Au7Zn2Ga2 [C2/m] / DFT-r2SCAN / 5d orbital population per Au atom (occupied states) 9.7 / E_F-referenced center of mass of the occupied Au 5d partial DOS -4.71 eV / 3d orbital population per Zn atom (occupied states) 10 / E_F-referenced center of mass of the occupied Zn 3d partial DOS -7.73 eV / 4s orbital population per Ga atom (occupied states) 1.4 / E_F-referenced center of mass of the occupied Ga 4s partial DOS -6.63 eV
MgIn2SnN4 [I-42m], same cell size and shape as MgGa2SnN4 / DFT-PBEsol (remark: doubtful) / ε(0) 10.2
ScMgPd [P-62m] / DFT-r2SCAN / product of resistivity and electron mean free path along the least favourable axis 29.4 ×10⁻¹⁶ Ω m²
Ta6Nb3Ru [P21/m] / DFT-r2SCAN / product of resistivity and electron mean free path along the least favourable axis 11.2 ×10⁻¹⁶ Ω m²